DFT results

Crystal	Space group	Case	Method	Remark	Result
triclinic Y3Al2Ge4	P-1	-	r2SCAN	-	EFG V_zz (Al) 1.14 ×10²¹ V/m²; electric field gradient asymmetry η at the aluminum nucleus 0.96; absolute value of the nuclear quadrupole coupling constant of aluminum 4.03 MHz; highest NQR transition frequency for Al 1.07 MHz
orthorhombic MnTiO4	Pmn21	-	r2SCAN+U	-	max. atomic moment 2.58 Bohr magnetons; magnetisation μ_0M 0.00 T; energy advantage of parallel spin alignment over the best alternative arrangement -16 meV per magnetic atom
cubic RaNbO3	Pm-3m	-	r2SCAN	-	first-neighbor distance r(Nb–O) 2.07 Å; first-neighbor distance r(Ra–O) 2.93 Å
LaPdAuSi2	I-4m2	-	r2SCAN	-	number of 5d electrons per lanthanum atom in filled states 2.2; centroid of the occupied La 5d PDOS (E_F = 0) -2.73 eV; number of 4f electrons per lanthanum atom in filled states 0.2; centroid of the occupied La 4f PDOS (E_F = 0) -2.23 eV; number of 4d electrons per palladium atom in filled states 9.3; centroid of the occupied Pd 4d PDOS (E_F = 0) -3.42 eV
cubic ordered Hf0.25Ti0.75N	Pm-3m	v_Ti^× defect, Ti-rich limit	r2SCAN	-	ΔE_f 2.46 eV
orthorhombic BeZn3S2TeSe	Amm2	-	rSCAN	doubtful: it includes the strain energy of another functional's geometry	E_f -0.82 eV atom⁻¹
rhombohedral Sr2Pd3O8	R-3m	-	r2SCAN	-	stiffness matrix element C11 198 GPa; stiffness matrix element C12 101 GPa; stiffness matrix element C13 84.0 GPa; stiffness matrix element C33 161 GPa; stiffness matrix element C44 33.9 GPa; stiffness matrix element C14 -11.4 GPa
orthorhombic TaNb2	Cmmm	-	PBEsol	-	lowest q = 0 optical phonon frequency ν_opt (minus sign if imaginary) 98.04 cm^-1; λ_e-ph 1.159; conduction-electron mean free path at 300 K 2.752 nm
tetragonal Mg5In4	I4/mmm	-	r2SCAN	-	g(E_F) 0.41 per eV per atom
NaTlAc2Te4	P2/m	-	r2SCAN+rVV10	-	energy above the convex hull 21 meV per atom; E_coh per atom 4.13 eV atom⁻¹; calculated density 6.46 g cm⁻³; spin-orbit-corrected formation energy per atom -1.457 eV atom⁻¹
rhombohedral LiSc3Pa3S8	R-3m	-	r2SCAN	-	E_f -1.95 eV atom⁻¹
triclinic LaNiO2(O2)	P-1	T/K = 300	r2SCAN+U	-	phonon thermal conductivity (κ_ph) 7.2 W/(m K); monoisotopic lattice thermal conductivity 7.2 W/(m K); lattice thermal conductivity κ_L for 100 nm grains 5.2 W/(m K); lattice thermal diffusivity 2.9 mm²/s; C_V/V 2.48 MJ/(m³ K); mode-heat-capacity-weighted average anharmonic linewidth as a percentage of frequency 2.5
tetragonal Ta5Fe	P4/mmm	under biaxial strain of +1.2% in the (100) plane	r2SCAN+rVV10	-	cell volume per atom 16.9 A^3/atom
tetragonal La2MnPt3As4	P-4m2	AFM stacking of FM (110) layers	PBEsol	-	net magnetic moment μ 0.00 Bohr magnetons per atom
interface between Ag(111) and SrSnO3(001)	-	-	r2SCAN+rVV10	this method failed a lab check: a work of adhesion's change between two substrates	work of interfacial separation per unit area 1.01 J/m²; W_ad (capped at 2γ_metal) 1.01 J/m²; wetting angle 101 degrees
monoclinic YIn4	P21/m	-	HSE06	-	calculated electronic band gap 0.00 eV